Computed values

According to r2SCAN+D3(BJ), Hf6TeSe3 [Amm2] (+1.5% biaxial strain in the (001) plane) has an average volume per atom of 22 Å³ per atom. At the GGA-PBEsol level, La6As3Bi2Sb [C2/m] shows a volumetric mass density of 6.986 g/cm³, an avg. NN distance rNN of 3.152 Å, an a-axis lattice constant of 14.15 Å, a length of lattice vector b of 6.320 Å, a unit-cell edge length c of 8.957 Å and an interaxial angle β in the conventional cell of 108.5 degrees. At the r²SCAN level, BaCaZnP2 [Cmc21] (remark: signs depend on the cell's orientation) shows a nonlinear optical coefficient d33 of -27.2 pm/V, a nonlinear optical coefficient d32 of -5.80 pm/V and a nonlinear optical coefficient d31 of 0.74 pm/V. According to r²SCAN, a complex of Al substituting for Si and F substituting for O (Al_Si–F_O) in zirconium(IV) silicate [I4_1/amd] has an association energy for Al_Si (q = -1) + F_O (q = +1) → (Al_Si–F_O) (q = 0) (> 0 is attractive) of 1.04 eV and an association energy for Al_Si (q = -1) + F_O (q = 0) → (Al_Si–F_O) (q = -1) (> 0 is attractive) of 0.76 eV. According to r2SCAN+U, CuCoF5 [C2/c] has an average atomic basin volume of copper from Bader analysis of 10.4 Å3, an average atomic basin volume of cobalt from Bader analysis of 7.1 Å3 and an average atomic basin volume of fluorine from Bader analysis of 13.9 Å3. At the r2SCAN+rVV10 with HSE06 band edges level, S vacancy in InSiS3 [C2/m] (site 4i at 0.43 0 0.74, in the growth that favours it most) (remark: further charges may be stable) shows a defect formation enthalpy with the Fermi energy at midgap of 1.03 eV. At the r²SCAN level, half-Heusler MgPtSb [F-43m] shows a shear modulus of 40 GPa and a Young modulus of 106 GPa. At the r2SCAN+rVV10 and r2SCAN level, ZrGeTe4 [Cmc21] shows a max. thickness-shear k² of 3.1 %, a max. e31,f (clamped film) of 0.19 C/m² and a largest piezoelectric energy harvesting (PEH) figure of merit of 0.3 GPa. At the r²SCAN level, NbCoAl2 [P4/mmm] shows a Fermi-level DOS projected onto Nb 4d orbitals (per eV per Nb atom) of 0.79, a Fermi-level DOS projected onto Co 3d orbitals (per eV per Co atom) of 0.42 and a Fermi-level DOS projected onto Al 3p orbitals (per eV per Al atom) of 0.12. According to r2SCAN+rVV10, Na4GeSe4·14H2O [C2] has an elastic constant C11 of 33.9 GPa, an elastic constant C12 of 16.3 GPa, an elastic constant C13 of 18.0 GPa, an elastic constant C22 of 37.1 GPa, an elastic constant C23 of 15.7 GPa and an elastic constant C33 of 34.0 GPa. According to r²SCAN, TiVCrMn [P4mm] has an unscreened Drude plasma frequency ħω_p of 4.35 eV, a smallest eigenvalue of the unscreened plasma frequency tensor of 3.60 eV, a position of the lowest plasmon resonance of 9.81 eV, an absorptance averaged over the solar spectrum in the opaque limit of 45 %, a VLT (10 nm film) of 25 % and a hyperbolic window width of 0.00 eV. At the revTPSS level, Ag3Zn2F7 [I4/mmm] shows a theoretical energy band gap of 1.1 eV. At the HSE level, Sr4SnTe5 [I4/mmm] (+1.5% uniaxial strain along [001], other dimensions held) shows a theoretical minimum direct energy gap of 1.210 eV. At the r2SCAN+rVV10 level, Cs2KBP2 [C2/m] shows an average atomic basin volume of cesium from Bader analysis of 41.5 Å3, an average atomic basin volume of potassium from Bader analysis of 22.9 Å3, an average atomic basin volume of boron from Bader analysis of 19.3 Å3 and an average atomic basin volume of phosphorus from Bader analysis of 39.9 Å3. At the HLE16 level, Cs2Rb2HgSb2 [R-3m] shows a directional harmonic mean hole mass ⟨1/mh*⟩⁻¹ of 1.884 m_0. According to r²SCAN, TaCo2Pd [P4/mmm] has a Ta 5d orbital occupancy per atom of 4.0, a Ta 5d-band center vs. EF (occupied states) of -3.57 eV, a Co 3d orbital occupancy per atom of 7.9, a Co 3d-band center vs. EF (occupied states) of -2.11 eV, a Pd 4d orbital occupancy per atom of 9.1 and a Pd 4d-band center vs. EF (occupied states) of -4.56 eV.